cubic Mn3Ag4O8 (P4332, #212) by r²SCAN+U -> volume of the unit cell 736.8 Å³, number of formula units Z 4, volume per atom 12.28 Å³
tetragonal Ga2MgSiAs4 (I-42m, #121) by r²SCANh -> volume of the unit cell (16 atoms) 367.4 Å³, volume per atom 22.96 Å³